First-principles data

rutile tantalum dioxide (P42/mnm, #136), Ta 4f7/2 core level | DFT-HSE06 | BE relative to EF 23.76 eV
Heusler Co2FeSi, Co 2p core level, reference: CoTe2, in space group 164 | DFT-r2SCAN | BE relative to EF 779.03 eV | core-electron binding energy shift (ΔCEBE) 0.97 eV | initial-state shift 1.05 eV | final-state part of the XPS binding energy shift -0.08 eV
AlB2-type NbB2 (P6/mmm), B 1s core level, reference: ZrB2, in space group 191 | DFT-r2SCAN | BE relative to EF 188.68 eV | core-electron binding energy shift (ΔCEBE) 0.78 eV | initial-state shift 0.90 eV | final-state part of the XPS binding energy shift -0.12 eV
Ni7Si (Fm-3m, #225), Si 2p core level, reference: silicon, in space group 227 | DFT-r2SCAN | BE relative to EF 99.61 eV | core-electron binding energy shift (ΔCEBE) 0.82 eV | initial-state shift 0.99 eV | final-state part of the XPS binding energy shift -0.17 eV